When VCu7 in No. 225 is calculated with PET-OMat-S (machine-learned potential), the arithmetic mean of the Voigt and Reuss shear moduli is 43.92 GPa, the isotropic Young's modulus in the Voigt–Reuss–Hill (VRH) scheme is 118.2 GPa, the C11 is 156.5 GPa, the C12 is 113.3 GPa, the C44 is 70.35 GPa and the polycrystalline Poisson's ratio ν (Hill average) is 0.346. We ran MACE-MPA-0 (machine-learned potential) on LiLaNiSi in No. 216 (remark: doubtful: the cell is unstable against strain in DFT) and found that its arithmetic mean of the Voigt and Reuss shear moduli is 22.13 GPa, its isotropic Young's modulus in the Voigt–Reuss–Hill (VRH) scheme is 61.28 GPa, its C11 is 152.3 GPa, its C12 is 56.40 GPa, its C44 is 12.41 GPa and its polycrystalline Poisson's ratio ν (Hill average) is 0.384. When Ga4Al4NAs7 in R3m is calculated with PET-OMat-S (machine-learned potential), the arithmetic mean of the Voigt and Reuss shear moduli is 26.77 GPa, the isotropic Young's modulus in the Voigt–Reuss–Hill (VRH) scheme is 70.74 GPa, the C11 is 96.25 GPa, the C12 is 64.12 GPa, the C13 is 32.70 GPa and the C33 is 143.2 GPa. We ran PET-OMat-S (machine-learned potential) on Sr3FeCu2O6 in C2/m and found that its arithmetic mean of the Voigt and Reuss shear moduli is 61.76 GPa, its isotropic Young's modulus in the Voigt–Reuss–Hill (VRH) scheme is 153.9 GPa, its polycrystalline Poisson's ratio ν (Hill average) is 0.246, its v_L (polycrystal) is 5.792 km s⁻¹, its polycrystalline transverse sound velocity is 3.360 km s⁻¹ and its Debye temperature Θ_D from the average sound velocity is 463.9 K.